Computed values

orthorhombic Sn$_3$Ba$_2$Sb$_6$ (Pnma) by r2SCAN+rVV10 shifted to the HSE06 gap -> calculated absorption threshold measured from the band-gap energy 0.12 eV, direct absorption edge (α = 10 μm⁻¹) 0.97 eV, absorption coefficient at 589 nm from direct transitions 49 per μm, maximum theoretical PV efficiency for a 0.5-micrometer-thick absorber (direct absorption only) 4.8 %
Mg2Pt5CuB2 (P4/mbm) by r2SCAN -> unscreened Drude ħω_p 4.12 eV, minimum unscreened plasma energy over polarizations 2.63 eV, ħω of the lowest plasmon 15.56 eV, LSPR quality factor −ε′/ε″ (λ = 633 nm) 0.11, solar energy absorption of an opaque layer 39 %, VLT (10 nm film) 25 %
triclinic C$_9$H$_9$CuNO$_2$S (P$\bar{1}$) by r2SCAN+rVV10 -> average N Bader charge -0.72 e, average H Bader charge 0.05 e, average Cu Bader charge 1.02 e, average C Bader charge 0.15 e, average O Bader charge -0.94 e, average S Bader charge -0.22 e
R$\bar{3}$m CaCN$_2$(11$\bar{2}$0) on R$\bar{3}$m YOF(0001) by r2SCAN+rVV10 with HSE06 band edges -> E$_v$(film) - E$_v$(substrate) 1.84 eV, E$_c$(film) - E$_c$(substrate) 0.04 eV
monoclinic Pt$_4$LaBa$_5$ (C2/m) by r2SCAN -> unscreened Drude ħω_p 2.37 eV, minimum unscreened plasma energy over polarizations 2.22 eV, ħω of the lowest plasmon 6.55 eV, LSPR quality factor −ε′/ε″ (λ = 633 nm) 0.08, solar energy absorption of an opaque layer 56 %, VLT (10 nm film) 56 %
trirutile Fe$_2$TeO$_6$ by r2SCAN+U -> average Fe Bader charge 2.00 e, average Te Bader charge 3.46 e, average O Bader charge -1.24 e
rhombohedral Sn$_7$Cr$_8$La$_{21}$C$_{12}$ (R3m) by r2SCAN -> lanthanum 5d density of states at the Fermi energy per eV per lanthanum atom 0.23, lanthanum 4f density of states at the Fermi energy per eV per lanthanum atom 0.022, chromium 3d density of states at the Fermi energy per eV per chromium atom 0.25, tin 5s density of states at the Fermi energy per eV per tin atom 0.002, tin 5p density of states at the Fermi energy per eV per tin atom 0.078, carbon 2p density of states at the Fermi energy per eV per carbon atom 0.045
monoclinic Mn$_3$TeO$_8$ (C2/m) by r2SCAN+U+rVV10 -> m$_e$* (20° from [101]) 0.67 m₀, electron effective mass m$_e$* along the b direction 1.9 m₀